Computed values

crystal & space group & method & remark & spin moment of Tb [μB] & experimental value \\
\hline
hcp Tb & P63/mmc & HSE06+D3 & 4f moments left out & 0.38 & ordered moment 9.5 μB (hcp, for Tb, neutron diffraction) \\